Ni1 Pd2 Te4 (space group C2/m, #12) by r2SCAN -> 3d orbital population per Ni atom (occupied states) 8.9, centroid of the occupied Ni 3d PDOS (EF = 0) -1.97 eV, 4d orbital population per Pd atom (occupied states) 9.2, centroid of the occupied Pd 4d PDOS (EF = 0) -3.56 eV, 5s orbital population per Te atom (occupied states) 1.9, centroid of the occupied Te 5s PDOS (EF = 0) -11.92 eV
Ti3 Zn7 (space group C2/m, #12) by r2SCAN -> 3d orbital population per Ti atom (occupied states) 3.4, centroid of the occupied Ti 3d PDOS (EF = 0) -1.48 eV, 3d orbital population per Zn atom (occupied states) 9.9, centroid of the occupied Zn 3d PDOS (EF = 0) -7.51 eV